{"compound": "Mg4P6N12Te", "space_group": "P1", "method": "r²SCAN", "volume of the unit cell [Å³]": 291.6, "number of formula units Z": 1}
{"compound": "Hf2CN", "space_group": "R-3m", "method": "SevenNet-l3i5 (machine-learned potential)", "unit cell volume (hexagonal axes, 12 atoms) [Å³]": 145.6}
{"compound": "KLiVF6", "space_group": "C2, monoclinic", "method": "r2SCAN+U", "volume of the conventional unit cell (Z = 2) [Å³]": 262.3}
{"compound": "AgPt4Te4", "space_group": "P-3m1", "method": "r2SCAN+D4", "cell volume V [Å³]": 200.5, "number of formula units Z": 1}